Simulation summary

Within DFT (r2SCAN), K6Si2O7 (P21/c) (at 300 K) is found to have a lattice thermal conductivity along the b axis within a single 100 nm grain of 0.90 W m⁻¹ K⁻¹ and a c-axis κ_ph within one 100 nm crystallite of 0.83 W m⁻¹ K⁻¹.
the RuP2 (010) (Pnnm)/HgCdO2 (11-1) (C2/m) interface was studied in r²SCAN+rVV10, where its interface separation energy equals 1.55 J m-2, its minimum interfacial distance equals 1.53 angstrom and its interface dipole (ID) equals 0.07 eV.
W2NbSi6 (#21) was studied in DFT (r2SCAN), where its elastic shear modulus equals 168 GPa, its E equals 401 GPa, its Poisson's ratio ν equals 0.19, its mass density equals 8.47 g/cm^3, its bulk modulus of elasticity equals 217 GPa and its universal elastic anisotropy index equals 0.03.
Au3PdBa2Ge4 (#115) was studied in DFT (r2SCAN), where its principal component of the electric field gradient at the barium site equals 1.73 ×10²¹ V/m², its EFG asymmetry (Ba) equals 0.27, its magnitude of e²qQ/h at the Ba site equals 9.87 MHz, its maximum barium nuclear quadrupole resonance (NQR) frequency equals 4.99 MHz, its principal component of the electric field gradient at the palladium site equals 4.23 ×10²¹ V/m² and its EFG asymmetry (Pd) equals 0.00.
Within r²SCAN+U, V3CrZn2O8 (#148) is found to have a volume of 11 Å^3/atom.
Within r²SCAN with HSE06 band edges, the point defect F_O in carlfriesite (CaTe3O8) (8f site at (0.1, 0.24, 0.12), most favorable growth conditions for the defect) is found to have a defect formation energy at mid-gap of 0.46 eV.
As measured, AgF2 (Pbca) has a density of 5.942 g/cm³ (293 K). AgF2 (silver difluoride) (#60) was studied in r²SCAN+rVV10, where its elastic shear modulus equals 20.3 GPa, its E equals 52.6 GPa, its Poisson's ratio ν equals 0.29, its mass density equals 6.25 g/cm^3, its bulk modulus of elasticity equals 36.9 GPa and its universal elastic anisotropy index equals 2.0.
VRb2Cl4F2 (#12) was studied in r²SCAN+U+rVV10, where its effective electron mass in the b direction equals 18 mₑ and its electron effective mass m_e* along the a direction equals 24 mₑ.
Within r²SCAN with spin–orbit coupling, ScCsO2 (#122) is found to have a SOC-induced valence-band spin splitting of 0.00 meV and a spin-orbit-induced spin splitting in the conduction band of 0.00 meV.
A (010) film of Sr5Si4 (roughly 7 Å in thickness, outermost Sr sites occupied by Ba) was studied in DFT (r2SCAN), where its theoretical VBM–CBM gap equals 0.0 eV.
Al2ZnIrBa (#123) was studied in DFT (r2SCAN), where its on-site magnetic moment m_Ba equals 0.08 μ_B and its on-site magnetic moment m_Ir equals 0.10 μ_B.
CaK6I8 (#225) was studied in r²SCAN+rVV10, where its bulk modulus equals 12 GPa.
In3Ag2IrMg3 (#189) was studied in DFT (r2SCAN), where its imaginary part of the interband dielectric function at 0.5 eV equals 64, its imaginary part of the interband dielectric function at 0.75 eV equals 69, its imaginary part of the interband dielectric function at 1 eV equals 54, its imaginary part of the interband dielectric function at 1.25 eV equals 53, its imaginary part of the interband dielectric function at 1.5 eV equals 45 and its imaginary part of the interband dielectric function at 2 eV equals 23.
Within DFT (r2SCAN), BiCdS2Br (C2/m) is found to have a vib. free energy (50 K) of 25 meV per atom, a vib. free energy (100 K) of 18 meV per atom, a vib. free energy (200 K) of -8 meV per atom, a vib. free energy (298 K) of -45 meV per atom, a vib. free energy (600 K) of -202 meV per atom and a vib. free energy (1000 K) of -470 meV per atom.
V3GaNiSe8 (#160) (evaluated at temperature T = 300 K) was studied in DFT (r2SCAN), where its phonon frequency below which 50% of the heat is carried equals 35 1/cm and its phonon frequency below which 90% of the heat is carried equals 71 1/cm.
Within DFT (r2SCAN), HoSe2 (#129) is found to have a Ho-5d N(E_F) per eV per Ho atom of 0.040 and a Se-4p N(E_F) per eV per Se atom of 0.16.
Within DFT (r2SCAN), IrNiTi2 (#225) is found to have a σ_abs/V for a small spherical nanoparticle in water at λ = 400–700 nm of 9.4 μm²/μm³ and a σ_abs/V for a small spherical nanoparticle in water at λ = 700–1350 nm of 7.8 μm²/μm³.
GaIn3IrCa (#51) was studied in DFT (r2SCAN), where its magnitude of e²qQ/h at the Ga site equals 28.6 MHz and its maximum gallium nuclear quadrupole resonance (NQR) frequency equals 14.9 MHz.
Within r²SCAN+rVV10, C9H8O (P21/c) is found to have a C44 of 0.4 GPa, a C55 of 8.9 GPa, a C66 of 3.1 GPa, a C15 of 2.6 GPa, a C25 of -1.3 GPa and a C35 of 10.8 GPa.
CsH2AsO4 (CDA) (#43) was studied in DFT (r2SCAN), where its hole eff. mass (b direction) equals 8.4 mₑ, its hole mass parallel to the c-axis equals 13 mₑ and its hole effective mass along [100] equals 29 mₑ.
Within DFT (PBEsol), AuNi5 (#65) is found to have a longitudinal sound speed in the polycrystalline material of 5.287 km/s, a shear sound speed (polycrystalline) of 2.686 km/s and a Debye characteristic temperature from elastic data of 396.8 K.
alpha-gadolinium molybdate was studied in r²SCAN+U with independent particles and r²SCAN+U's gap, where absorption reaches 1 per μm, where its photon energy at α = 1 × 10⁴ cm⁻¹ equals 3.79 eV.
Within DFT (r2SCAN), Sc3Pd5 (Cmmm) is found to have a density of states at the Fermi energy of 0.50 per eV per atom.
Within r²SCAN with HSE06 band edges, the point defect Na_Ba in fluorite-type barium difluoride (remark: further charges may be stable) is found to have a no-phonon line energy for electron trapping by the defect in charge state 0 of 5.96 eV, an E_rel (e⁻ capture at q = 0) of 2.80 eV, an avg. phonon energy (e⁻ capture at q = 0) of 45 meV, a lower limit of the Huang-Rhys parameter for electron capture at q = 0 of 61.7, a classical electron capture barrier for charge state 0 of 0.89 eV and a PL peak position for radiative electron capture by the 0 charge state of 3.16 eV.